Simulation summary

1. Ti12O23 [C2/m]: PBEsol conventional cell volume (Z = 2) 781.2 Å³
2. trigonal BaInSiH [P3m1, trigonal]: PBEsol conventional cell volume (4 atoms) 89.00 Å³, volume per atom 22.25 Å³
3. B1 PbTe: MACE-MPA-0 (machine-learned potential) conventional cell volume 283.0 Å³, number of atoms in the cell 8
4. LuNbC2 [R-3m]: MACE-MPA-0 (machine-learned potential) conventional cell volume (hexagonal axes) 153.6 Å³, number of formula units Z 3
5. rhombohedral Ni3InSnSe2 [R-3m, rhombohedral]: r2SCAN conventional cell volume (hexagonal axes, 21 atoms) 358.7 Å³
6. Ca2Pd3Ga [R-3m]: SCAN+rVV10 conventional cell volume (hexagonal axes) 330.2 Å³, number of atoms in the cell 18
7. MgFePd6 [Fmm2]: PET-OMat-S (machine-learned potential) conventional cell volume (32 atoms) 484.8 Å³
8. TiRh4Zn2Ge [P4/mmm]: HSE06 conventional cell volume (8 atoms) 108.3 Å³, volume per atom 13.53 Å³
9. tetragonal BaYBi [I4/mmm, tetragonal]: r2SCAN conventional cell volume (12 atoms) 455.0 Å³
10. Fr5AuBr4 [I4/mmm]: PBEsol conventional cell volume (20 atoms) 975.6 Å³, volume per atom 48.78 Å³
11. monoclinic CrPa(AsO4)2 [Cm, monoclinic]: r²SCAN+U conventional cell volume 316.8 Å³, number of atoms in the cell 24
12. monoclinic B5P2AsBi2 [C2, monoclinic]: PBE0 conventional cell volume 297.4 Å³, number of formula units Z 2
13. tetragonal TaPd4 [I4/m, tetragonal]: r2SCAN conventional cell volume 152.7 Å³, number of atoms in the cell 10, volume per atom 15.27 Å³
14. In2S3 [Cmc21]: r²SCAN+rVV10 conventional cell volume (20 atoms) 476.2 Å³, volume per atom 23.81 Å³
15. orthorhombic BaMgAu2 [Pnma, orthorhombic]: r2SCAN conventional cell volume 425.3 Å³, number of formula units Z 4, volume per atom 26.58 Å³
16. tetragonal Ni5SiB [P4/mmm, tetragonal]: r2SCAN conventional cell volume 69.44 Å³, number of atoms in the cell 7